Calculated properties

crystal	space group	case	theory	remark	result
zircon-type HfSiO4	-	V_Si-Ti_Hf complex	r²SCAN	Ti_Hf–v_Si can rearrange into a lower defect	trap level Et − Ev (-3/-1) 1.95 eV
SnC	P-4m2, tetragonal	-	r²SCAN	-	cell volume per atom 17.9 Å3/atom
Y2HgS4	Fd-3m, cubic	-	r²SCAN+rVV10	-	ΔE_hull 28 meV atom⁻¹; cohesive energy Ec 4.88 eV atom⁻¹; density 4.76 g/cm3; formation energy per atom including spin-orbit coupling -1.776 eV atom⁻¹
SrAg2SiSe2S2	C2, monoclinic	-	r²SCAN	-	elastic stiffness C11 66.7 GPa; elastic stiffness C12 42.0 GPa; elastic stiffness C13 23.0 GPa; elastic stiffness C22 100 GPa; elastic stiffness C23 37.6 GPa; elastic stiffness C33 56.4 GPa
BaLa2MnSe5	I4/mcm, tetragonal	-	r²SCAN+rVV10	-	vibrational Helmholtz free energy at 50 K 21 meV atom⁻¹; vibrational Helmholtz free energy at 100 K 15 meV atom⁻¹; vibrational Helmholtz free energy at 200 K -12 meV atom⁻¹; vibrational Helmholtz free energy at 298 K -51 meV atom⁻¹; vibrational Helmholtz free energy at 600 K -213 meV atom⁻¹; vibrational Helmholtz free energy at 1000 K -488 meV atom⁻¹
Na3HoSc2Se6	C2/m, monoclinic	-	r²SCAN	-	electron DOS effective mass 1.6 m₀; conduction band effective density of states Nc at 300 K 5.2e+19 cm⁻³; energy separation between the two lowest conduction bands 0.24 eV; hole effective mass mh* 0.65 m₀; mdh* 1.4 m₀; 300 K effective density of valence-band states NV 4e+19 cm⁻³
orthorhombic perovskite YScO3	-	at T = 300 K	r²SCAN	-	heat-carrier mean free path (median) 30 nm; median vg (heat carriers) 3.8 km/s; median τ of heat-carrying phonons 6.7 ps
Ba5Bi2OSe	P4/mmm, tetragonal	-	PBEsol	-	50th-percentile optical transition energy 2.921 eV
BaSr3O4	Pm-3m	at 300 K	r²SCAN	-	cubic-to-harmonic force ratio in percent at classical thermal displacements 16; percent of heat-carrying phonon scattering due to four-phonon processes 16; off-diagonal contribution to lattice thermal conductivity in percent 8
Li2SnSiS4	I-42m	(110) surface	HSE06, as a correction to r²SCAN+rVV10	a learned potential puts a cut that couldn't be used 0.06 J/m² lower; the crystal distorts in a learned potential	surface ionisation energy calculated with HSE06 5.67 eV; EA (HSE06, most stable surface) 3.14 eV
Fe4Rh4Pt5	I4/m, tetragonal	-	r²SCAN + SOC	-	MAE density -4.10 MJ/m³; magnetic anisotropy energy (MAE) -1.2 meV per magnetic atom; total spin magnetisation (μ₀M_spin) 1.16 T
CaLa3Co	C2/m, monoclinic	-	r²SCAN	-	mean Bader basin volume V_Bader of Ca 28.4 Å^3; mean Bader basin volume V_Bader of La 40.8 Å^3; mean Bader basin volume V_Bader of Co 26.9 Å^3
β′-TaRu	-	Ta 4f, reference: tantalum, in space group 229	r²SCAN	-	core-electron binding energy (CEBE) measured from the Fermi level 23.11 eV; core-level shift 1.51 eV; initial-state contribution to the core-level shift 1.53 eV; final-state screening contribution to the chemical shift -0.02 eV
film of trigonal HfSe2(0001) on cubic YPtSb(110)	-	-	r²SCAN+rVV10	-	interfacial work of separation 0.71 J m⁻²; shortest interfacial contact distance 2.71 Å; interface dipole Δ 1.23 eV
NaTl3Pu2Se6	C2/m, monoclinic	-	r²SCAN+rVV10	-	VB1–VB2 splitting in the spin channel of the VBM 0.07 eV
amorphous Ge37Te48Se15	-	-	r²SCAN with HSE06's shift	a learned potential made the glass	n at 1550 nm 4.229
CuHfSnS3	Pmma, orthorhombic	-	r²SCAN+rVV10	-	NN Cu–S separation 2.28 Å; NN Hf–S separation 2.54 Å; NN Sn–S separation 2.74 Å
RbLiThS3	Cmcm, orthorhombic	-	r²SCAN+rVV10	-	NN Li–S separation 2.40 Å; NN Th–S separation 2.79 Å; NN Rb–S separation 3.36 Å
Cu2SnCl6	R3, rhombohedral	I_Cl (site 2 of 2), 1/24 substitution	DD-r²SCANH	doubtful	calculated largest energy gap near the Fermi level 2.732 eV
Ba2Sr(BO3)2	R-3m, rhombohedral	-	r²SCAN	-	u_rms of Ba along c at 298 K 0.114 Å; rms displacement of Ba perpendicular to c at 298 K 0.090 Å; u_rms of Sr along c at 298 K 0.084 Å; rms displacement of Sr perpendicular to c at 298 K 0.084 Å; u_rms of B along c at 298 K 0.094 Å; rms displacement of B perpendicular to c at 298 K 0.084 Å
alpha-ZnP2O6	C2/c, monoclinic	at T = 300 K	r²SCAN	-	median velocity of phonons carrying heat along the best-conducting direction 3.0 km/s; median τ of heat-carrying phonons along the κ_max direction 1.6 ps
Gd3Nb0.2Sb0.8O7	Cmcm, orthorhombic	randomly mixed alloy	r²SCAN	-	mean Nb–O NN distance 1.99 Å; mean Sb–O NN distance 1.99 Å
Pb4SnS3Se2	Imm2, orthorhombic	(100)-plane biaxial strain: -1%	PBEsol	-	wavenumber of the lowest-lying optical phonon at the Brillouin zone centre (negative if imaginary) -72.54 cm^-1
HfTa5Mo6	Immm, orthorhombic	-	r²SCAN	-	incompressibility 225 GPa